DFT results

DFT (r2SCAN) gives NiSc₄N₄H (Immm, orthorhombic) a cell volume (Z = 2) of 210.4 Å³.
rSCAN gives AuInSTe (R3m, rhombohedral) a volume of the unit cell (hexagonal axes) of 352.8 Å³ and a number of formula units Z of 3.
MACE-MPA-0 (machine-learned potential) gives Ag₂S (P4₃2₁2, tetragonal) a unit cell volume (12 atoms) of 251.9 Å³.
DFT (PBEsol) predicts that RbGaH4 (F-43m) has a unit cell volume (24 atoms) of 407.6 Å³ and a volume per atom of 16.98 Å³.
SevenNet-0 (machine-learned potential) predicts that chalcopyrite MgGeP₂ has a volume of the conventional unit cell of 362.0 Å³ and a number of atoms in the cell of 16.
r2SCAN+rVV10 predicts that SrCaCr₂O₈ (I-4m2, tetragonal) has a unit cell volume of 344.1 Å³ and a number of atoms in the cell of 24.
DFT (r2SCAN) predicts that CuSi₃ (Cmcm, orthorhombic) has a cell volume V of 532.5 Å³ and a number of atoms in the cell of 32.
DFT (r2SCAN) predicts that Mg₄NiPb (Immm, orthorhombic) has a unit cell volume of 501.6 Å³ and a number of atoms in the cell of 24.
DFT (PBE) gives PrPtIn (Pnma, orthorhombic) a unit cell volume of 286.1 Å³ and a number of formula units Z of 4.
HSEsol gives MgBe₂As₂ (P-3m1, trigonal) a conventional cell volume (Z = 1) of 77.85 Å³ and a volume per atom of 15.57 Å³.
LAK predicts that Ba4BiTe2I (I4/mmm) has a volume of the conventional unit cell (16 atoms) of 751.0 Å³.
PBE+U predicts that Rb4SrMn3F12 (R-3m) has a unit cell volume (hexagonal axes, Z = 3) of 1135 Å³.
DFT-LDA gives olivine-type Cd2GeO4 (Pnma) a volume of the unit cell of 368.8 Å³, a number of atoms in the cell of 28 and a volume per atom of 13.17 Å³.
hybrid DFT (HSE06) gives CsGaSe₃ (Cc, monoclinic) a cell volume of 707.0 Å³ and a number of formula units Z of 4.
DFT (PBEsol) gives NaMgAs (F-43m) a conventional cell volume of 274.3 Å³ and a number of atoms in the cell of 12.
DFT (r2SCAN) predicts that ordered Si₀.₅Ge₀.₅ (P6₃/mmc, hexagonal) has a volume of the conventional unit cell of 71.44 Å³ and a number of atoms in the cell of 4.